DFT results

| Crystal | Space group | Theory | Result |
|---|---|---|---|
| PaO(IO₄) | P2₁2₁2₁ | r2SCAN | unit cell volume 386.7 Å³; number of formula units Z 4 |
| Ga₃PAs₂ | Imm2 | PET-OMat-S (machine-learned potential) | unit cell volume 273.4 Å³; number of formula units Z 2; volume per atom 22.78 Å³ |
| Sb₂₀S₃F₅₄ | P1 | r2SCAN+rVV10 | unit cell volume (Z = 1) 1262 Å³ |
| CoAgCu₂ | P4/mmm | PET-OMat-S (machine-learned potential) | unit cell volume (Z = 1) 52.53 Å³; volume per atom 13.13 Å³ |
| La3Co4Si4 | I-43m | PBEsol | unit cell volume (22 atoms) 374.0 Å³ |
| K₂CuVSe₂S₂ | Fdd2 | r2SCAN | unit cell volume 1695 Å³; number of atoms in the cell 64 |
| AlGaTe₂ | Cm | r2SCAN+D3(BJ) | unit cell volume (24 atoms) 740.8 Å³ |
| Ba₂GdNbO₆ double perovskite | I4/m | r2SCAN+rVV10 | unit cell volume (20 atoms) 304.4 Å³ |